{"compound": "orthorhombic AuCaGa", "space_group": "Pnma", "system": "neutral Ca vacancy, Ca-rich", "method": "r2SCAN", "formation energy E_f [eV]": 2.78}
{"compound": "Ca2N2F", "space_group": "C2/c", "method": "r2SCAN+SOC", "remark": "The undoped crystal's own electrons and holes change the coefficient by 10 μV/K or more up to 10²¹ per cm³ at 300 K, up to 10²¹ at 600 K and up to 10²¹ at 900 K, and the second set's often at heavier doping and lower temperature too. Those values, of which some even have their sign reversed, hang on the overlap, and on giving electrons and holes the same relaxation time. r2SCAN can close a real gap. HSE06 gives these bands no gap", "relaxation-time-normalized electrical conductivity of the undoped crystal along its most conductive axis at 300 K [×10¹⁸ per Ω m s]": 270, "relaxation-time-normalized electrical conductivity of the undoped crystal along its most conductive axis at 600 K [×10¹⁸ per Ω m s]": 270, "relaxation-time-normalized electrical conductivity of the undoped crystal along its most conductive axis at 900 K [×10¹⁸ per Ω m s]": 260, "undoped electrical conductivity normalised by relaxation time τ (second principal axis, 300 K) [×10¹⁸ per Ω m s]": 120, "undoped electrical conductivity normalised by relaxation time τ (second principal axis, 600 K) [×10¹⁸ per Ω m s]": 120, "undoped electrical conductivity normalised by relaxation time τ (second principal axis, 900 K) [×10¹⁸ per Ω m s]": 120}
{"compound": "In0.5Ga0.5P/GaAs(001) heterojunction with an interfacial H interstitial", "system": "2D concentration of 1.56×10¹⁴ atoms per cm²", "method": "HSE06", "segregation energy from bulk GaAs [eV]": -0.20, "segregation energy from bulk In0.5Ga0.5P [eV]": 0.09, "energy of partitioning from GaAs into In0.5Ga0.5P [eV]": -0.29, "shift of the VBO and CBO (In0.5Ga0.5P − GaAs) [eV]": 0.02}
{"compound": "monoclinic F8ORe2", "space_group": "C2/m", "method": "r2SCAN+rVV10", "electron effective mass for density of states calculations [mₑ]": 17, "effective DOS Nc (T = 300 K) [cm^-3]": 1.7e+21, "energy separation between the two lowest conduction bands [eV]": 0.63, "hole eff. mass [mₑ]": 2.6, "hole density-of-states effective mass [mₑ]": 12, "effective density of states in the valence band at 300 K [cm^-3]": 9.8e+20}
{"compound": "monoclinic CaMg5Se6", "space_group": "C2/m", "method": "r2SCAN-L", "theoretical lowest direct bandgap [eV]": 3.002}
{"compound": "monoclinic GeLi2O4Zn", "space_group": "Pc", "method": "r2SCANh", "optical permittivity ε_opt": 2.99, "lowest optical phonon frequency ω_opt(Γ) [cm^-1]": 119, "highest zone-centre phonon wavenumber with the longitudinal-optical (LO) correction [cm^-1]": 831}
{"compound": "orthorhombic Ge3La2Ni", "space_group": "Pmm2", "method": "r2SCAN", "heat of formation [eV per atom]": -0.84}
{"compound": "TiAs", "space_group": "P63/mmc", "method": "PBEsol", "calculated density [g/cc]": 6.08, "energy relative to the most stable decomposition products [meV atom⁻¹]": -91, "D(EF) [per eV per atom]": 0.43}
{"compound": "monoclinic Nb2Pd", "space_group": "C2/m", "method": "r2SCAN", "density of states within about 0.4 eV of the Fermi energy [states/eV per atom]": 0.732}
{"compound": "hexagonal Al5Mg3Sr4", "space_group": "P6_3/mmc", "method": "r2SCAN", "free-carrier plasma frequency [eV]": 2.87, "Fermi velocity vF (rms) [×10⁵ m/s]": 4.38, "ρλ [×10⁻¹⁶ Ω m²]": 27.9, "minimum unscreened plasma frequency [eV]": 2.16, "highest plasma frequency ωp in any direction [eV]": 3.16, "best-axis ρλ [×10⁻¹⁶ Ω m²]": 23.5}
{"compound": "tetragonal Pt4Sb4Zr3", "space_group": "I-42m", "method": "PET-OMAD-S (machine-learned potential)", "lowest ω_opt(Γ) (< 0 if imaginary) [cm^-1]": 75.65, "isotropic average of the lattice thermal conductivity tensor at 300 K [W/(m K)]": 6.437, "lattice thermal conductivity perpendicular to the c axis at 300 K [W/(m K)]": 6.678, "c-axis κ_lat at 300 K [W/(m K)]": 5.956, "isotropic average of the lattice thermal conductivity tensor at 300 K in the absence of isotopic disorder [W/(m K)]": 6.492}
{"compound": "SrCdGeCl6", "space_group": "P42nm", "method": "r2SCAN+rVV10", "centroid of the occupied Cl 3p PDOS (E_VBM = 0) [eV]": -2.14}
{"compound": "6H-SiC(000-1) covered by Zr", "method": "r2SCAN", "areal energy density of the interface [J/m2]": -1.76}
{"compound": "tetragonal AuBaIn2Pd", "space_group": "P4/nmm", "system": "(001) face, Au-terminated, with 2 In beneath", "method": "r2SCAN", "work function [eV]": 4.65}
{"compound": "trigonal LiS4YZn2", "space_group": "P-3m1", "method": "r2SCAN+rVV10", "magnetic moment per atom [μB/atom]": 0.00}
{"compound": "monoclinic AuBr6Pd2", "space_group": "C2/m", "method": "r2SCAN+rVV10", "magnitude of the spin contribution to the gold magnetic moment in the presence of SOC [Bohr magnetons]": 0.30}
{"compound": "tetragonal Cu8O7", "space_group": "I-4m2", "method": "r2SCAN", "shear modulus [GPa]": 23.1, "elastic modulus [GPa]": 65.7, "Poisson's ratio ν": 0.42, "calculated density [g/cc]": 6.16, "modulus of hydrostatic compression [GPa]": 132, "elastic anisotropy index Aᵁ": 10}
{"compound": "trigonal Ge2O6Zr", "space_group": "P-31m", "system": "(10-11) face, film thickness 12.4 Å", "method": "r2SCAN+rVV10", "theoretical energy band gap [eV]": 3.75}
{"compound": "monoclinic NiO12P4", "space_group": "C2/c", "method": "r2SCAN+U", "elastic constant C11 [GPa]": 62.8, "elastic constant C12 [GPa]": 38.5, "elastic constant C13 [GPa]": 9.6, "elastic constant C22 [GPa]": 94.0, "elastic constant C23 [GPa]": 41.2, "elastic constant C33 [GPa]": 73.2}
{"compound": "cubic AlBa2NbO6", "space_group": "Fm-3m", "system": "K atom occupying a Ba lattice site", "method": "r2SCAN with HSE06 band edges", "unpaired-electron count n_unp at a net charge of +1": 0.00, "unpaired-electron count n_unp at a net charge of 0": 1, "unpaired-electron count n_unp at a net charge of -1": 0.00}
{"compound": "orthorhombic AlGe2Y2", "space_group": "Immm", "method": "r2SCAN", "elastic constant C44 [GPa]": 49.0, "elastic constant C55 [GPa]": 77.2, "elastic constant C66 [GPa]": 55.6}
{"compound": "MnIrGa", "space_group": "I-4m2", "method": "r2SCAN", "net magnetization μ₀M with unconstrained spin directions [T]": 0.00, "ΔE = E(FM) − E(lowest order, noncollinear included) [meV per magnetic atom]": 295}
{"compound": "monoclinic BiMg4Sn", "space_group": "C2/c", "method": "HSE06", "theoretical energy band gap [eV]": 0.00}
{"compound": "monoclinic KNaO6Ru2", "space_group": "C2/c", "system": "Ba atom occupying a K lattice site, on 1 of 4 sublattice sites", "method": "r2SCAN", "remark": "not the ground state", "substitutional energy [eV]": -2.26}